r2SCAN meta-GGA gives Ga₂O₅P in P1̄ a √⟨u²⟩ per Cartesian component for Ga at 298 K of 0.079 Å, a √⟨u²⟩ per Cartesian component for P at 298 K of 0.060 Å and a √⟨u²⟩ per Cartesian component for O at 298 K of 0.078 Å. r2SCAN meta-GGA gives Co2TiGe in Fm-3m a √⟨u²⟩ per Cartesian component for Co at 298 K of 0.066 Å, a √⟨u²⟩ per Cartesian component for Ti at 298 K of 0.059 Å and a √⟨u²⟩ per Cartesian component for Ge at 298 K of 0.062 Å. r2SCAN meta-GGA predicts that Ti6C2N in P42/mnm has a √⟨u²⟩ per Cartesian component for Ti at 298 K of 0.060 Å, a √⟨u²⟩ per Cartesian component for C at 298 K of 0.064 Å and a √⟨u²⟩ per Cartesian component for N at 298 K of 0.062 Å. r2SCAN+U gives SrFe3(PO4)3 in Imma a √⟨u²⟩ per Cartesian component for Sr at 298 K of 0.093 Å, a √⟨u²⟩ per Cartesian component for Fe at 298 K of 0.074 Å, a √⟨u²⟩ per Cartesian component for P at 298 K of 0.065 Å and a √⟨u²⟩ per Cartesian component for O at 298 K of 0.084 Å. r2SCAN+U predicts that MgMnF6 in R-3 has a √⟨u²⟩ per Cartesian component for Mg at 298 K of 0.086 Å, a √⟨u²⟩ per Cartesian component for Mn at 298 K of 0.075 Å and a √⟨u²⟩ per Cartesian component for F at 298 K of 0.107 Å. r2SCAN+U predicts that Rb2FeF5 in Pnma has a √⟨u²⟩ per Cartesian component for Rb at 298 K of 0.130 Å, a √⟨u²⟩ per Cartesian component for Fe at 298 K of 0.094 Å and a √⟨u²⟩ per Cartesian component for F at 298 K of 0.136 Å. r2SCAN+rVV10 gives FeIn₂S₄ (iron diindium tetrasulfide) in I4̄2m a √⟨u²⟩ per Cartesian component for Fe at 298 K of 0.119 Å, a √⟨u²⟩ per Cartesian component for In at 298 K of 0.112 Å and a √⟨u²⟩ per Cartesian component for S at 298 K of 0.116 Å. r2SCAN meta-GGA predicts that RuBiTe in P2₁/c has a √⟨u²⟩ per Cartesian component for Bi at 298 K of 0.069 Å, a √⟨u²⟩ per Cartesian component for Ru at 298 K of 0.060 Å and a √⟨u²⟩ per Cartesian component for Te at 298 K of 0.066 Å.